Calculations on Ni3N (P6322) with r2SCAN meta-GGA yield a magnetic moment of 0.00 μB per formula unit.

Calculations on Ir₂SrSi₂ (I4/mmm, no. 139) with DFT (PBE) yield a magnetic moment of 0.00 μB per formula unit.

Calculations on Li2NiFeF7 (Imma) with r2SCAN meta-GGA (remark: another spin order may be lower) yield a magnetic moment of 3.00 μB per formula unit.

Calculations on Si(CN2)2 (Pn-3m) with r2SCAN+rVV10 yield a magnetic moment of 0.00 μB per formula unit.

Calculations on GaCr₂C (C2/m, no. 12) with DFT (PBEsol) (remark: doubtful: it relaxed to a cell whose proportions differ from the given one's by over 8%; another spin order may be lower) yield a magnetic moment of 1.50 μB per formula unit.

With r2SCAN+rVV10, we obtain for C9H8MnO6 (P21) a magnetic moment of 0.00 μB per formula unit.

With HSEsol, we obtain for AgY₃Se₅ (Cm, no. 8) a magnetic moment of 0.00 μB per formula unit.

Calculations on Cu₃AsS₄ (P4̄3m, no. 215) with HSE06 hybrid DFT yield a magnetic moment of 0.00 μB per formula unit.

With r2SCAN meta-GGA, we obtain for K4Be3O5 (C2/c) a magnetic moment of 0.00 μB per formula unit.

With DFT (PBE), we obtain for MnTaB₄ (Pmmm, no. 47) a magnetic moment of 0.00 μB per formula unit.

Calculations on CsTa4WSi10N20 (Amm2) with r2SCAN meta-GGA (remark: the magnetic order is undecided) yield a magnetic moment of 0.00 μB per formula unit.

Calculations on Ca2Hg11Pb5 (P-62m) with r2SCAN meta-GGA yield a magnetic moment of 0.00 μB per formula unit.

With SCAN, we obtain for Co₂Mn (Fd3̄m, no. 227) a magnetic moment of 7.37 μB per formula unit.

With r2SCAN meta-GGA, we obtain for PtCoSr₃O₆ (R3̄c, no. 167) (remark: another spin order may be lower) a magnetic moment of 3.00 μB per formula unit.

With r2SCAN+U, we obtain for NiFeO₅As (Pnma, no. 62) a magnetic moment of 0.00 μB per formula unit.

With r2SCAN+U, we obtain for SrLaFeSnO6 (Pc) a magnetic moment of 0.00 μB per formula unit.

With DFT-LDA, we obtain for Ti4NbCo (P4/mmm) a magnetic moment of 0.00 μB per formula unit.

With r2SCAN+rVV10, we obtain for AgNb2Se4 (R-3m) a magnetic moment of 0.00 μB per formula unit.

Calculations on GeCr₃MnO₇ (P6₃, no. 173) with PBE+U yield a magnetic moment of 0.00 μB per formula unit.

With r2SCAN+rVV10, we obtain for CoGa15Bi8P8 (C2) a magnetic moment of 2.00 μB per formula unit.

With r2SCAN meta-GGA, we obtain for V4B6O15 (R3) (remark: another spin order may be lower) a magnetic moment of 4.0 μB per formula unit.

With r2SCAN meta-GGA, we obtain for Cr₃In₂O₈ (C2/m, no. 12) a magnetic moment of 0.00 μB per formula unit.

Calculations on Ru₃CoMo₄W₂ (Amm2, no. 38) with HSE06 hybrid DFT (remark: another spin order may be lower) yield a magnetic moment of 2.76 μB per formula unit.

Calculations on Fe3GaSi2 (P6/mmm) with r2SCAN meta-GGA yield a magnetic moment of 0.00 μB per formula unit.

With DFT (PBE), we obtain for Dy2WOsB4 (Pmn21) (remark: 4f moments left out) a magnetic moment of 0.00 μB per formula unit.

Calculations on AlP (Cmc21) with r2SCAN meta-GGA yield a magnetic moment of 0.00 μB per formula unit.

Calculations on RuMgO₃ (R3c, no. 161) with HSE06 hybrid DFT (remark: another spin order may be lower) yield a magnetic moment of 2.0 μB per formula unit.

With r2SCAN meta-GGA, we obtain for AuPtFe₂ (P4/mmm, no. 123) a magnetic moment of 6.60 μB per formula unit.

With r2SCAN meta-GGA, we obtain for NiAs-type IrTe a magnetic moment of 0.00 μB per formula unit.

With r2SCAN0, we obtain for Cu₁₂Sb₄S₁₃ (I4̄3m, no. 217) a magnetic moment of 2.00 μB per formula unit.

Calculations on Fe₂BaGeP (I4mm, no. 107) with r2SCAN meta-GGA yield a magnetic moment of 0.00 μB per formula unit.

With BEEF-vdW, we obtain for TiV7O16 (P1) (remark: another spin order may be lower) a magnetic moment of 7.00 μB per formula unit.